Simulation summary

We ran r²SCAN on cubic NaLi3HfS4 (sodium lithium hafnium sulfide) (P-43m, no. 215) and found that its relative permittivity εr (electronic contribution, averaged over directions) is 3.209, its zero-frequency electronic refractive index (directional average) is 1.791 and its birefringence n∥ − n⊥ relative to the optic axis is 0.000.
We ran r²SCAN on tetragonal AgZn2InO4 (silver zinc indium oxide) (I-42m, no. 121) (-1% uniaxial strain along [110]) and found that its unit cell dimension a is 4.732 angstrom, its unit-cell parameter c is 9.809 angstrom, its density ρ is 6.313 g/cm³, its mean nearest-neighbor separation is 2.031 angstrom, its shortest In–neighbor distance in the first coordination shell is 2.066 angstrom and its longest In bond length in the first coordination shell is 2.068 angstrom.
When Cu on Sc's site in Cu2ScInO4 (P-3m1) (in the growth that favours it most) is calculated with r²SCAN with HSE06 band edges, the charge-state -1 formation energy (EF at the VB maximum) is 2.07 eV and the charge-state -2 formation energy (EF at the VB maximum) is 4.41 eV.
When the (100) surface of orthorhombic Ag2GaTe3 (silver gallium telluride) (Imm2, no. 44) is calculated with r²SCAN+rVV10, the workfunction is 5.25 eV.
When orthorhombic CuAu3F9 (copper gold fluoride) (C222_1, no. 20) is calculated with r²SCAN shifted to the HSE06 gap, the refractive index along the a axis at 589 nm is 1.87, the n (E ∥ b, λ = 589 nm) is 2.35 and the index of refraction along c at a wavelength of 589 nm is 3.66.
We ran r²SCAN on tetragonal Pt9CuGa2 intermetallic (P4/mmm, no. 123) and found that its real relative permittivity (n² − k²) at 633 nm is 0.61 and its absorptive part ε2 of the complex permittivity for 633 nm light is 36.
When rhombohedral chromium gallium carbide (R-3m, no. 166) is calculated with r²SCAN, the Drude plasma frequency is 2.39 eV, the rms electron group velocity at EF is 2.44 ×10⁵ m/s, the interconnect figure of merit ρλ is 24.2 ×10⁻¹⁶ Ω m², the lowest free-carrier plasma energy is 1.47 eV, the plasma frequency along the direction where it is highest is 2.74 eV and the product of resistivity and electron mean free path along the most favourable axis is 19.4 ×10⁻¹⁶ Ω m².
When rock-salt magnesium telluride is calculated with r²SCAN, the bulk modulus B is 50 GPa.